First-principles data

Crystal & Theory & Remark & ε(0) \\
\hline
a-Nb0.41Ti0.38Ta0.21O2.31 & r2SCAN meta-GGA & a learned potential made the glass & 26.325 \\
a-Ti0.83Pb0.17O1.83 & r2SCAN meta-GGA & a learned potential made the glass & 29.670 \\
a-Zn0.4Sn0.31Al0.19Ga0.1O1.455 & r2SCAN meta-GGA & a learned potential made the glass & 12.280 \\
a-Sb0.47Se0.53 & r2SCAN meta-GGA & a learned potential made the glass & 27.141 \\
a-In0.46Zn0.37Sn0.17O1.4 & r2SCAN meta-GGA & a learned potential made the glass & 14.286 \\
a-Ta0.84Sc0.1Mg0.06O2.31 & r2SCAN meta-GGA & a learned potential made the glass & 18.032 \\
a-Al0.65Y0.35O1.5 & r2SCAN meta-GGA & a learned potential made the glass & 12.131 \\
a-Hf0.44Y0.35Ti0.21O1.825 & r2SCAN meta-GGA & a learned potential made the glass & 20.1 \\
a-Al0.58Si0.24Zr0.18O1.71 & r2SCAN meta-GGA & a learned potential made the glass & 9.024 \\
amorphous B45N29H26 at 2.031 g/cm³ & r2SCAN meta-GGA & a learned potential made the glass & 6.151 \\
a-Sn0.72Ga0.28O1.86 & r2SCAN meta-GGA & a learned potential made the glass & 13.800 \\
a-B0.51P0.21Zr0.18Li0.1O1.7 & r2SCAN meta-GGA & a learned potential made the glass & 6.824 \\
a-In0.1Ge0.38Se0.52 & r2SCAN meta-GGA & a learned potential made the glass & 23.482 \\
a-Zn0.57In0.24Hf0.14Al0.05O1.285 & r2SCAN meta-GGA & a learned potential made the glass & 13.981 \\
a-Ge0.21Sb0.12Te0.67 & r2SCAN meta-GGA & a learned potential made the glass & 34.716 \\
a-In0.56Hf0.18Al0.15Sn0.11O1.645 & r2SCAN meta-GGA & a learned potential made the glass & 15.684 \\